Calculated properties

- orthorhombic yttrium ruthenium oxide (Y<sub>3</sub>RuO<sub>7</sub>) (C222<sub>1</sub>, #20), O 1s core electrons: hybrid DFT (HSE06) binding energy from the valence band top 526.38 eV
- hexagonal SrCuAs(11-20)/hexagonal BN(0001) interface, coincidence cell 2: r²SCAN+rVV10 work of separation 0.350 J/m², shortest distance across 3.19 Å, interface dipole 0.582 eV
- tetragonal DyFe2B2 (I4/mmm, No. 139): DFT (r2SCAN) states at the Fermi level per eV per atom of its element (Dy 5d) 0.27, states at the Fermi level per eV per atom of its element (Fe 3d) 0.48, states at the Fermi level per eV per atom of its element (B 2p) 0.15
- trigonal silver magnesium chromium fluoride (AgMgCrF<sub>6</sub>) (P-31c, #163): r²SCAN+U hole mass (in the ab plane) 17 m_e, hole mass (along c) 5.8 m_e
- orthorhombic MgNiGeO<sub>4</sub> (Imma, #74): r²SCAN+U gap slope with pressure 25.1 meV/GPa, calculated gap slope with log volume -4.82 eV, calculated least direct gap slope with log volume -4.82 eV, log moment slope with log volume 0.01, hydrostatic bulk modulus 192 GPa
- Cr2GaB (P63/mmc): hybrid DFT (HSE06) calculated band gap 0.00 eV
- LaAg2Si2 (I4/mmm): DFT (r2SCAN) absorption of a small sphere in water (400 to 700 nm) 14 μm²/μm³, absorption of a small sphere in water (700 to 1350 nm) 7.8 μm²/μm³
- BaSr2RuSb2O6 (P3m1), +3% biaxial strain in the (0001) plane: OFR2 density of states within about 0.4 eV of the Fermi level 0.359 states/eV per atom